DFT results

[r2SCAN shifted to the HSE06 gap] GdReH₉ (space group P6₃/mmc): long-wavelength index of refraction = 3.96, clamped-ion dielectric permittivity ε(∞) = 15.7, static electronic birefringence = 2.512, birefringence (λ = 589 nm) = 2.022, photon energy hν at the 1 per micron onset of direct absorption = 0.73 eV, computed energy difference ΔE (absorption onset minus band gap) = 0.15 eV